Simulation summary

As1 Ga1 In3 P3 (Pm, no. 6) (under biaxial strain of -2.25% in the (001) plane) was studied in DFT (PBEsol), where its computed minimum vertical band gap equals 0.409 eV.
Within DFT (r2SCAN), Cd2 S4 Si1 (I$\bar{4}$2m, no. 121) (+3% strain along [100], no Poisson relaxation) is found to have a computed minimum vertical band gap of 2.896 eV.
Within DFT-LDA, θ-Al2O3 (C2/m) is found to have a computed minimum vertical band gap of 5.086 eV. When Al2O3 (α, R-3c) is measured, the band gap is 8.8 eV (direct).
Within DFT (PBEsol), RbReO4 (I41/a) is found to have a computed minimum vertical band gap of 4.311 eV.
CaLaLiS3 (C2/m) was studied in hybrid DFT (HSE06), where its computed minimum vertical band gap equals 2.788 eV.
Within hybrid DFT (HSE06), elemental silicon (C2/m, no. 12) (under biaxial strain of +4.5% in the (001) plane) is found to have a computed minimum vertical band gap of 0.545 eV. In the lab, unstrained Si (diamond, Fd-3m) shows a smallest direct gap of 3.4 eV (approximate).
Ca1 Cl1 I1 (C2/m, no. 12) (at 2 GPa) was studied in HSE06+D3, where its computed minimum vertical band gap equals 5.197 eV.
a (001)-oriented rocksalt lead polonide surface (d$_{slab}$ = 9.9 Å) was studied in rVV10, where its computed minimum vertical band gap equals 0.439 eV.